First-principles data

Sr4SiSe2 (I-42d) | DFT (r2SCAN) | unit cell volume: 867.7 Å³ | number of formula units Z: 4
YZrGe4 (Amm2) | DFT (r2SCAN) | unit cell volume: 237.2 Å³ | number of formula units Z: 2
Sc2InGaO6 (P-3m1) | MACE-MPA-0 (machine-learned potential) | volume of the conventional unit cell: 125.9 Å³ | number of atoms in the cell: 10
manganese chromium tin sulfide (Mn2CrSnS6) (R3, #146) | DFT (r2SCAN) | unit-cell volume (hexagonal axes): 575.6 Å³ | number of atoms in the cell: 30 | volume per atom: 19.19 Å³